Calculated properties

According to r²SCAN+rVV10, triclinic RuGa₂Sb₆ [P1̄] has a magnetic moment per formula unit of 0.00 μB.
At the r²SCAN+rVV10 level, monoclinic AgCu₂PdCl₈ [P2/m] shows a magnetic moment per formula unit of 0.00 μB.
At the r²SCAN+U level, trigonal K₃V₃O₈ [P3̄m1] shows a magnetic moment per formula unit of 0.00 μB.
According to r²SCAN+rVV10, Be3Sb2P4 [R3m] has a magnetic moment per formula unit of 0.00 μB.
At the AM05 level, monoclinic Cr₁₀MnCu [C2/m] shows a magnetic moment per formula unit of 0.00 μB.
At the DFT-r2SCAN level, rhombohedral YAg₆F₁₂ [R3̄] shows a magnetic moment per formula unit of 3.00 μB.
At the r²SCAN+U+rVV10 level, monoclinic WTc₃N₃Cl₉ [Cm] shows a magnetic moment per formula unit of 0.00 μB.
According to DFT-r2SCAN, monoclinic Mg₂Ti₁₈Al₄C₁₅ [C2/m] has a magnetic moment per formula unit of 0.00 μB.
According to r²SCAN+rVV10, monoclinic Pa₂I₈Cl [C2/m] has a magnetic moment per formula unit of 1.00 μB.
At the DFT-r2SCAN level, Pr2O2(CN2) [P-3m1] (remark: 4f moments left out) shows a magnetic moment per formula unit of 0.00 μB.
According to DFT-r2SCAN, monoclinic LiAu₃In [Cm] has a magnetic moment per formula unit of 0.00 μB.
At the DFT-r2SCAN level, monoclinic Y₂Si₅ [C2/m] shows a magnetic moment per formula unit of 0.00 μB.
According to optB86b-vdW, MoMn2B4 [Immm] has a magnetic moment per formula unit of 3.49 μB.
According to DFT-r2SCAN, rhombohedral Ni₂AuSn₄ [R3̄m] has a magnetic moment per formula unit of 0.00 μB.
At the HISS level, URh2Sn2 [I4/mmm] (remark: not the ground state) shows a magnetic moment per formula unit of 0.00 μB.
According to rMS-RPBEl, tetragonal ferrous oxide [I4/mmm] (remark: not the ground state) has a magnetic moment per formula unit of 0.00 μB.
According to DFT-r2SCAN, rhombohedral CaMg₃Ti₄O₁₂ [R3] has a magnetic moment per formula unit of 0.00 μB.
According to HSE06+D3, tetragonal LaAlAs₂ [I4̄2d] has a magnetic moment per formula unit of 0.00 μB.
At the DFT-r2SCAN level, BaSrTiGeO6 [R3m] shows a magnetic moment per formula unit of 0.00 μB.
According to r²SCAN+rVV10, Zn4SbPI2 [Pc] has a magnetic moment per formula unit of 0.00 μB.
At the DFT-r2SCAN level, L21 HoCu₂In (remark: 4f moments left out) shows a magnetic moment per formula unit of 0.00 μB.
According to DFT-r2SCAN, rhombohedral Mn₃Fe₄ [R3m] (remark: not the ground state; doubtful) has a magnetic moment per formula unit of 22.50 μB.
According to DFT-r2SCAN, orthorhombic BiSbS₂I₂ [Pmn2₁] has a magnetic moment per formula unit of 0.00 μB.
According to r²SCAN+U, Ag9FeO10 [C2/m] has a magnetic moment per formula unit of 0.00 μB.